DFT results

Sc10Ga3Sb3 [P-62m]
functional: r2SCAN
bare plasma frequency ωpl: 1.58 eV
rms Fermi velocity ⟨v_F²⟩^(1/2): 1.94 ×10⁵ m/s
ρ·λ: 40.8 ×10⁻¹⁶ Ω m²
ωp,min: 1.25 eV
largest principal value of ωp: 1.73 eV
ρλ along the most favorable axis: 35.5 ×10⁻¹⁶ Ω m²

Ta4CoZn [P4/mcc]
functional: r2SCAN
bare plasma frequency ωpl: 3.19 eV
rms Fermi velocity ⟨v_F²⟩^(1/2): 2.81 ×10⁵ m/s
ρ·λ: 15.0 ×10⁻¹⁶ Ω m²
ωp,min: 3.10 eV
largest principal value of ωp: 3.36 eV
ρλ along the most favorable axis: 13.2 ×10⁻¹⁶ Ω m²

CaY2ScS4 [P2/m]
functional: r2SCAN
bare plasma frequency ωpl: 4.82 eV
rms Fermi velocity ⟨v_F²⟩^(1/2): 6.67 ×10⁵ m/s
ρ·λ: 15.0 ×10⁻¹⁶ Ω m²
ωp,min: 4.59 eV
largest principal value of ωp: 5.04 eV
ρλ along the most favorable axis: 14.0 ×10⁻¹⁶ Ω m²

CoRh2 [P-3m1]
functional: r2SCAN
bare plasma frequency ωpl: 6.61 eV
rms Fermi velocity ⟨v_F²⟩^(1/2): 4.28 ×10⁵ m/s
ρ·λ: 5.66 ×10⁻¹⁶ Ω m²
ωp,min: 3.86 eV
largest principal value of ωp: 7.62 eV
ρλ along the most favorable axis: 4.49 ×10⁻¹⁶ Ω m²